First-principles data

## Sc3As2 in No. 166
HISS results
volume of the unit cell (hexagonal axes, 15 atoms): 341.3 Å³

## TlCaF5 in No. 15
r2SCAN results
volume of the unit cell (Z = 4): 471.8 Å³

## Sc3BiS2 in No. 71
r2SCAN results
cell volume V (12 atoms): 250.9 Å³

## Y2IrSn2 in No. 12
r2SCAN results
unit-cell volume: 482.4 Å³
number of atoms in the cell: 20

## Fe3Pt6Mn2Ni in No. 12
r2SCAN results
remark: not the ground state
conventional cell volume: 341.0 Å³
number of atoms in the cell: 24

## V2NbB3 in P-3m1
PBE results
unit cell volume: 63.96 Å³
number of atoms in the cell: 6

## HfZr2S6 in No. 164
rev-vdW-DF2 results
conventional cell volume: 200.1 Å³
number of formula units Z: 1

## RuO2 (ruthenium oxide) in No. 136
optB88-vdW results
unit-cell volume (Z = 2): 63.66 Å³

## Mg2HgZnSeTe3 in No. 8
SOGGA results
volume of the unit cell: 484.4 Å³
number of formula units Z: 2

## La2Ti3O9 in P-3c1
r2SCAN results
unit cell volume (28 atoms): 349.2 Å³

## Pb5C2Ge3 in No. 8
r2SCAN+rVV10 results
cell volume V: 512.9 Å³
number of formula units Z: 2
volume per atom: 25.65 Å³

## W4Ge3Si5 in No. 8
LAK results
unit cell volume: 340.2 Å³
number of formula units Z: 2

## PtIr2 in No. 164
LDA results
unit-cell volume: 42.22 Å³
number of formula units Z: 1
volume per atom: 14.07 Å³

## CuCo2Al3 in No. 139
HSE06 results
volume of the unit cell: 281.4 Å³
number of atoms in the cell: 24

## ThZrAs in No. 139
r2SCAN+rVV10 results
cell volume V (12 atoms): 284.4 Å³

## SnS (stannous sulfide) in No. 62
LDA results
unit cell volume: 184.3 Å³
number of formula units Z: 4

## PaVSiO7 in P213
r2SCAN results
unit cell volume: 736.0 Å³
number of atoms in the cell: 40
volume per atom: 18.40 Å³

## NbMo4Si in No. 38
HISS results
unit cell volume (Z = 2): 181.7 Å³
volume per atom: 15.14 Å³

## Cu2HgGeTeSe3 in No. 8
r2SCAN+rVV10 results
unit cell volume (16 atoms): 386.7 Å³

## Ba2Ge6Te7Se in No. 8
PBEsol results
unit-cell volume: 945.5 Å³
number of formula units Z: 2
volume per atom: 29.55 Å³

## Hg16Cd15TcO16Se16 in No. 1
r2SCAN results
cell volume V (64 atoms): 1373 Å³
volume per atom: 21.45 Å³

## In12V3WO28 in No. 44
r2SCAN results
cell volume: 1067 Å³
number of formula units Z: 2
volume per atom: 12.13 Å³

## FeB-type thorium monosilicide
SCAN results
volume of the unit cell: 192.7 Å³
number of formula units Z: 4
volume per atom: 24.09 Å³

## In2Cu2BiSb in P-4m2
r2SCAN results
cell volume V (6 atoms): 137.7 Å³

## MnTe2 in Pa-3
PET-OMat-S (machine-learned potential) results
unit cell volume: 257.0 Å³
number of formula units Z: 4

## TiIn3N4 in No. 6
GFN1-xTB (tight binding) results
unit cell volume: 118.4 Å³
number of formula units Z: 1

## altaite (lead monotelluride)
r2SCAN results
conventional cell volume: 277.7 Å³
number of formula units Z: 4

## MgZn3S4 in Cm
PET-OMAD-S (machine-learned potential) results
cell volume (16 atoms): 320.5 Å³

## Li2Al2Se3Te in No. 5
PET-MAD-S 1.6 (machine-learned potential) results
cell volume V: 397.3 Å³
number of atoms in the cell: 16
volume per atom: 24.83 Å³

## HgIn2Se4 (mercury indium selenide) in No. 156
r2SCAN+rVV10 results
unit-cell volume (Z = 1): 196.1 Å³

## K2I2BrCl in No. 1
r2SCAN results
unit cell volume: 238.4 Å³
number of formula units Z: 1

## Ba4CrOsTc2O12 in No. 123
r2SCAN+U results
unit-cell volume (Z = 1): 258.4 Å³